We ran r2SCAN on Ta4Ga2CN in P-3m1 and found that its interband contribution to ε_2 at 0.5 eV is 34, its interband contribution to ε_2 at 0.75 eV is 30, its interband contribution to ε_2 at 1 eV is 26, its interband contribution to ε_2 at 1.25 eV is 25, its interband contribution to ε_2 at 1.5 eV is 22 and its interband contribution to ε_2 at 2 eV is 24.
We ran r2SCAN on MgHfNiCu in F-43m, no. 216 and found that its interband contribution to ε_2 at 0.5 eV is 100, its interband contribution to ε_2 at 0.75 eV is 40, its interband contribution to ε_2 at 1 eV is 19, its interband contribution to ε_2 at 1.25 eV is 12, its interband contribution to ε_2 at 1.5 eV is 8.7 and its interband contribution to ε_2 at 2 eV is 11.
We ran r2SCAN on BaMg3Ag in P21/m and found that its interband contribution to ε_2 at 0.5 eV is 90, its interband contribution to ε_2 at 0.75 eV is 57, its interband contribution to ε_2 at 1 eV is 41, its interband contribution to ε_2 at 1.25 eV is 34, its interband contribution to ε_2 at 1.5 eV is 22 and its interband contribution to ε_2 at 2 eV is 14.
We ran r2SCAN on MgCu2 in P6_3/mmc, no. 194 and found that its interband contribution to ε_2 at 0.5 eV is 105, its interband contribution to ε_2 at 0.75 eV is 68, its interband contribution to ε_2 at 1 eV is 32, its interband contribution to ε_2 at 1.25 eV is 14, its interband contribution to ε_2 at 1.5 eV is 7.4 and its interband contribution to ε_2 at 2 eV is 8.0.
When CaAu3In3 in Pmmn, no. 59 is calculated with r2SCAN, the interband contribution to ε_2 at 0.5 eV is 80, the interband contribution to ε_2 at 0.75 eV is 64, the interband contribution to ε_2 at 1 eV is 57, the interband contribution to ε_2 at 1.25 eV is 40, the interband contribution to ε_2 at 1.5 eV is 26 and the interband contribution to ε_2 at 2 eV is 13.
When Na2PdPtIn4 in Amm2, no. 38 is calculated with r2SCAN, the interband contribution to ε_2 at 3 eV is 9.1 and the interband contribution to ε_2 at 5 eV is 4.1.
When Sc6CuSe2 in P-62m, no. 189 is calculated with r2SCAN, the interband contribution to ε_2 at 0.5 eV is 45, the interband contribution to ε_2 at 0.75 eV is 31, the interband contribution to ε_2 at 1 eV is 19, the interband contribution to ε_2 at 1.25 eV is 27, the interband contribution to ε_2 at 1.5 eV is 20 and the interband contribution to ε_2 at 2 eV is 16.
When Ba2PdGa5 in Cmcm, no. 63 is calculated with r2SCAN, the interband contribution to ε_2 at 3 eV is 16 and the interband contribution to ε_2 at 5 eV is 5.3.
When Sr3Mn2RuO9 in P-3m1, no. 164 is calculated with r2SCAN+U, the interband contribution to ε_2 at 0.5 eV is 15, the interband contribution to ε_2 at 0.75 eV is 8.0, the interband contribution to ε_2 at 1 eV is 3.1, the interband contribution to ε_2 at 1.25 eV is 1.1, the interband contribution to ε_2 at 1.5 eV is 1.5 and the interband contribution to ε_2 at 2 eV is 3.6.
We ran r2SCAN on Y2IrSb in Amm2, no. 38 and found that its interband contribution to ε_2 at 3 eV is 13 and its interband contribution to ε_2 at 5 eV is 9.5.
We ran r2SCAN on Ti4SnC2 in R-3m, no. 166 and found that its interband contribution to ε_2 at 0.5 eV is 52, its interband contribution to ε_2 at 0.75 eV is 47, its interband contribution to ε_2 at 1 eV is 36, its interband contribution to ε_2 at 1.25 eV is 27, its interband contribution to ε_2 at 1.5 eV is 21 and its interband contribution to ε_2 at 2 eV is 14.
We ran r2SCAN on Ni2AuIn in I-4m2, no. 119 and found that its interband contribution to ε_2 at 3 eV is 10 and its interband contribution to ε_2 at 5 eV is 6.6.
When SrCaGaAl in Amm2 is calculated with r2SCAN, the interband contribution to ε_2 at 0.5 eV is 26, the interband contribution to ε_2 at 0.75 eV is 18, the interband contribution to ε_2 at 1 eV is 19, the interband contribution to ε_2 at 1.25 eV is 21, the interband contribution to ε_2 at 1.5 eV is 17 and the interband contribution to ε_2 at 2 eV is 11.
We ran r2SCAN on Zr4N3 in I4/mmm and found that its interband contribution to ε_2 at 3 eV is 8.7 and its interband contribution to ε_2 at 5 eV is 6.4.
We ran r2SCAN on Sc4RhPd3 in P4/mmm, no. 123 and found that its interband contribution to ε_2 at 0.5 eV is 39, its interband contribution to ε_2 at 0.75 eV is 26, its interband contribution to ε_2 at 1 eV is 18, its interband contribution to ε_2 at 1.25 eV is 10, its interband contribution to ε_2 at 1.5 eV is 7.5 and its interband contribution to ε_2 at 2 eV is 6.9.
We ran r2SCAN on RhIr3 in Pm-3m, no. 221 and found that its interband contribution to ε_2 at 0.5 eV is 90, its interband contribution to ε_2 at 0.75 eV is 64, its interband contribution to ε_2 at 1 eV is 48, its interband contribution to ε_2 at 1.25 eV is 42, its interband contribution to ε_2 at 1.5 eV is 39 and its interband contribution to ε_2 at 2 eV is 37.
We ran r2SCAN on In2Ga4Sn in Cmmm, no. 65 and found that its interband contribution to ε_2 at 0.5 eV is 249, its interband contribution to ε_2 at 0.75 eV is 163, its interband contribution to ε_2 at 1 eV is 83, its interband contribution to ε_2 at 1.25 eV is 50, its interband contribution to ε_2 at 1.5 eV is 38 and its interband contribution to ε_2 at 2 eV is 19.
We ran r2SCAN on HfTi5 in P-62m, no. 189 and found that its interband contribution to ε_2 at 0.5 eV is 35, its interband contribution to ε_2 at 0.75 eV is 49, its interband contribution to ε_2 at 1 eV is 40, its interband contribution to ε_2 at 1.25 eV is 37, its interband contribution to ε_2 at 1.5 eV is 32 and its interband contribution to ε_2 at 2 eV is 30.
We ran r2SCAN on Ba2Cu5Si4 in C2/m, no. 12 and found that its interband contribution to ε_2 at 0.5 eV is 34, its interband contribution to ε_2 at 0.75 eV is 23, its interband contribution to ε_2 at 1 eV is 20, its interband contribution to ε_2 at 1.25 eV is 21, its interband contribution to ε_2 at 1.5 eV is 20 and its interband contribution to ε_2 at 2 eV is 17.
We ran r2SCAN on TaPtGa in P63/mmc and found that its interband contribution to ε_2 at 0.5 eV is 29, its interband contribution to ε_2 at 0.75 eV is 18, its interband contribution to ε_2 at 1 eV is 26, its interband contribution to ε_2 at 1.25 eV is 40, its interband contribution to ε_2 at 1.5 eV is 28 and its interband contribution to ε_2 at 2 eV is 16.
We ran r2SCAN on MgHf2Rh4Zn in R-3m and found that its interband contribution to ε_2 at 0.5 eV is 70, its interband contribution to ε_2 at 0.75 eV is 62, its interband contribution to ε_2 at 1 eV is 52, its interband contribution to ε_2 at 1.25 eV is 41, its interband contribution to ε_2 at 1.5 eV is 26 and its interband contribution to ε_2 at 2 eV is 11.
When Zr2NiCu3Al2 in P3m1, no. 156 is calculated with r2SCAN, the interband contribution to ε_2 at 0.5 eV is 46, the interband contribution to ε_2 at 0.75 eV is 38, the interband contribution to ε_2 at 1 eV is 24, the interband contribution to ε_2 at 1.25 eV is 19, the interband contribution to ε_2 at 1.5 eV is 15 and the interband contribution to ε_2 at 2 eV is 19.
We ran r2SCAN on Hf2Rh5As in Pbam, no. 55 and found that its interband contribution to ε_2 at 3 eV is 19 and its interband contribution to ε_2 at 5 eV is 15.
When YSc2Ag in Immm, no. 71 is calculated with r2SCAN, the interband contribution to ε_2 at 0.5 eV is 72, the interband contribution to ε_2 at 0.75 eV is 40, the interband contribution to ε_2 at 1 eV is 27, the interband contribution to ε_2 at 1.25 eV is 21, the interband contribution to ε_2 at 1.5 eV is 18 and the interband contribution to ε_2 at 2 eV is 16.
We ran r2SCAN on LaRhSn in P-62m, no. 189 and found that its interband contribution to ε_2 at 0.5 eV is 39, its interband contribution to ε_2 at 0.75 eV is 22, its interband contribution to ε_2 at 1 eV is 17, its interband contribution to ε_2 at 1.25 eV is 19, its interband contribution to ε_2 at 1.5 eV is 20 and its interband contribution to ε_2 at 2 eV is 21.
We ran r2SCAN on Pd8Au2As in P4/mmm, no. 123 and found that its interband contribution to ε_2 at 3 eV is 10 and its interband contribution to ε_2 at 5 eV is 5.0.
We ran r2SCAN on TiIrPtGa in I-4m2 and found that its interband contribution to ε_2 at 3 eV is 25 and its interband contribution to ε_2 at 5 eV is 9.9.
When Y2Pd6As3 in P-62m is calculated with r2SCAN, the interband contribution to ε_2 at 0.5 eV is 70, the interband contribution to ε_2 at 0.75 eV is 40, the interband contribution to ε_2 at 1 eV is 31, the interband contribution to ε_2 at 1.25 eV is 34, the interband contribution to ε_2 at 1.5 eV is 26 and the interband contribution to ε_2 at 2 eV is 19.
We ran r2SCAN on Ca4SiAs in P4/mmm, no. 123 and found that its interband contribution to ε_2 at 0.5 eV is 0.21, its interband contribution to ε_2 at 0.75 eV is 0.06, its interband contribution to ε_2 at 1 eV is 0.04, its interband contribution to ε_2 at 1.25 eV is 0.07, its interband contribution to ε_2 at 1.5 eV is 2.1 and its interband contribution to ε_2 at 2 eV is 4.3.
When SrPt2ZnGa in I-4m2, no. 119 is calculated with r2SCAN, the interband contribution to ε_2 at 0.5 eV is 39, the interband contribution to ε_2 at 0.75 eV is 36, the interband contribution to ε_2 at 1 eV is 24, the interband contribution to ε_2 at 1.25 eV is 22, the interband contribution to ε_2 at 1.5 eV is 15 and the interband contribution to ε_2 at 2 eV is 12.
We ran r2SCAN on TiPdPt6 in P4/mmm, no. 123 and found that its interband contribution to ε_2 at 0.5 eV is 98, its interband contribution to ε_2 at 0.75 eV is 82, its interband contribution to ε_2 at 1 eV is 40, its interband contribution to ε_2 at 1.25 eV is 33, its interband contribution to ε_2 at 1.5 eV is 40 and its interband contribution to ε_2 at 2 eV is 44.
When MgSn3Se4 in R-3m, no. 166 is calculated with r2SCAN+rVV10, the interband contribution to ε_2 at 3 eV is 22 and the interband contribution to ε_2 at 5 eV is 5.8.